| Compound | Space group | Theory | Result |
|---|---|---|---|
| Ca1 Sn1 Sr1 | Pnma, #62 | HSE06 with spin-orbit coupling | direct–fundamental bandgap difference ΔE$_g$ in HSE06 with SOC 0.00 eV |
| AgSnSeI | P3m1 | HSE06 with spin-orbit coupling | direct–fundamental bandgap difference ΔE$_g$ in HSE06 with SOC 0.11 eV; valley splitting Δ$_v$ of the valence band edge at the HSE06 level 70 meV |